With r2SCAN, we obtain for Ba3 Bi2 O9 Y1 (P-3m1, trigonal) a plasma frequency of 1.91 eV, a rms Fermi velocity of 4.08 ×10⁵ m/s, a resistivity times mean free path of 61.1 ×10⁻¹⁶ Ω m², a lowest plasma frequency of 0.84 eV, a highest plasma frequency of 2.26 eV and a resistivity times mean free path along best axis of 45.8 ×10⁻¹⁶ Ω m².
Calculations on a neutral Si-on-Mo antisite defect in Mo1 Ni2 Si2 (P4/mbm, tetragonal) (30-atom host supercell, chemical potentials taken from the elemental phases) with HSE06 (remark: doubtful: it includes the strain energy of another functional's geometry) yield a formation energy of 2.45 eV.